Crystal, Symmetry, System, Functional, Remark, Result
film of SrO(100) on GaAs(100), -, -, r2SCAN+rVV10 with HSE06 band edges, -, valence-band offset (film minus the substrate) -2.59 eV; conduction-band offset (film minus the substrate) 0.874 eV
VKBr6, F-43m, -, GW (G0W0@r2SCAN), -, strong-absorption onset (α = 10 μm⁻¹) 2.275 eV; reflectance R at λ = 589 nm 27.69 %; real part of the complex refractive index at 589 nm 3.208; extinction coefficient κ (λ = 589 nm) 0.199; real part of the complex refractive index at 193 nm 1.855; extinction coefficient κ (λ = 193 nm) 1.026
tetragonal BaTiO3(100) covered by LaZn(110), -, -, r2SCAN+rVV10, this method failed a lab check: work of separation, interfacial work of separation 2.84 J m-2
rutile TiO2, -, "interstitial tantalum (Ta_i) diffusion, q = +5", r²SCAN, "r2SCAN's barrier changed by -0.34 eV from the smaller supercell to the larger, so it may not be converged in the cell's size; In r2SCAN another form that isn't compact lies up to 0.2 eV below the one that the barrier counts from", migration barrier in the (0 0 1) plane 1.29 eV; upper-bound migration barrier for 3D percolation 1.58 eV
Ga2InCsI8, R-3, -, r2SCAN+rVV10, -, energy above the convex hull 14 meV/atom; cohesive energy of the solid 2.55 eV/atom; calculated density 4.50 g/cc; E_form (SOC) -0.776 eV/atom
Sn2NiSr, R-3m, -, r²SCAN, -, bare conduction-electron plasma energy Ep 4.42 eV; minimum Drude plasma frequency over polarization directions 3.34 eV; ħω of the lowest plasmon 12.44 eV; fraction of incident sunlight absorbed by an opaque specimen 52 %; luminous transmittance T_lum for a 10 nm thin film 42 %; width of the hyperbolic region 0.00 eV
LiLa(CN2)2, P21/m, -, r²SCAN, -, single-crystal elastic constant C44 24.0 GPa; single-crystal elastic constant C55 22.7 GPa; single-crystal elastic constant C66 21.5 GPa; single-crystal elastic constant C15 5.1 GPa; single-crystal elastic constant C25 4.0 GPa; single-crystal elastic constant C35 -16.6 GPa
SnRh2Ba, P63/mmc, (10-10) in-plane biaxial strain of -3%, PET-MAD-S 1.6 (machine-learned potential), -, E(ε) − E(0) 12.44 meV/atom; mean biaxial stress (tension positive) -2.833 GPa